Simulation summary

crystal & space group & method & remark & total magnetic moment per formula unit [μB] \\
\hline
orthorhombic ZnSb & Pbca & HSE06 & - & 0.00 \\
Ga3VO7 & R3m & r2SCAN & - & 0.00 \\
CsTl$_2$PuI$_6$ & #1 & r²SCAN+rVV10 & - & 0.00 \\
MnVSb2O8 & Cmmm & SOGGA & other calculations of this phase find no net moment & 5.9 \\
Cr$_2$S$_2$ClI & #25 & HSE06 & - & 6.0 \\
Sc$_6$SeS$_5$ & #12 & r2SCAN & - & 0.00 \\
CuMnOSe & P63mc & r²SCAN+rVV10 & - & 0.00 \\
Sr$_3$TeO$_4$Br$_2$ & #38 & r2SCAN & - & 0.00 \\
Cu$_2$CoTeO$_6$ & #24 & r²SCAN+U+rVV10 & - & 0.00 \\
Mn$_3$FePt$_2$Ni$_6$ & #25 & PBEsol & another spin order may be lower & 16.08 \\
SrCu$_2$Sn$_2$ & #129 & r2SCAN & - & 0.00 \\
Ag3MnCl2F6 & C2/m & r²SCAN+U & - & 0.00 \\
SrGaGe & #156 & r2SCAN & - & 0.00 \\
Hf$_6$Co$_8$Be$_{15}$ & #225 & r2SCAN & the magnetic order is undecided & 0.00 \\
Rb$_2$FeIF$_6$ & #139 & r²SCAN+U & - & 0.00 \\
Cu$_3$Ga$_3$SiSe$_8$ & #81 & r2SCAN & - & 0.00 \\
NeHg$_2$Cl$_4$ & #82 & r²SCAN+rVV10 & - & 0.00 \\
Lu$_2$Mn$_3$NiGe$_4$ & #21 & PBEsol & another spin order may be lower & 4.98 \\
Na$_4$MnCl$_6$F & #119 & r²SCAN+U+rVV10 & - & 0.00 \\
CoSnGe & #7 & r2SCAN & - & 0.01 \\
Mn$_2$Si$_2$O$_7$ & #12 & r²SCAN+U+rVV10 & - & 0.00 \\
Rb4CoO2I2 & Immm & r²SCAN+rVV10 & - & 0.00 \\
CuNiF$_6$ & #2 & r²SCAN+U & the magnetic order is undecided & 0.00 \\
IrCo$_2$Pt & #119 & PBEsol & doubtful; another spin order may be lower & 3.55 \\
HgCuC2O6 & R-3 & revPBE & another spin order may be lower & 1.0 \\
Fe2CoNi & P2/m & PBEsol & - & 7.76 \\
Fr2LiVO4 & Cmc21 & r²SCAN+rVV10 & - & 0.00 \\
Pt$_2$HgIn & #123 & PBE & - & 0.00 \\
Fe$_2$CuAl$_3$ & #123 & rVV10+SOC & - & 0.00 \\
cubic perovskite TlNiF$_3$ & #221 & HSE06 & not the ground state & 2.0 \\
Ti$_3$VS$_8$ & #71 & optB86b-vdW+SOC & another spin order may be lower & 0.87 \\
fluorite-type iron disilicide & - & PBE & - & 0.21 \\